First-principles data

1. Na₂BaSi₂O₆ (P2₁): HSE06 hybrid DFT calculated band gap 6.07 eV
2. Mg₂Rh₃Ge (P-3m1): r2SCAN meta-GGA mean interband ε2 from 800 to 2500 nm 26
3. FeCoB (Fmmm): r2SCAN meta-GGA unscreened plasma energy of free electrons 4.56 eV, lowest plasmon 23.77 eV, plasmonic quality −ε1/ε2 at 633 nm 0.11, sunlight absorbed by an opaque piece 40 %, daylight through a 10 nm film 23 %, width of hyperbolic range 0.00 eV
4. L10 FePt (P4/mmm), at 12 GPa: DFT (PBEsol) lowest optical phonon at the zone centre (negative if imaginary) 186.1 cm⁻¹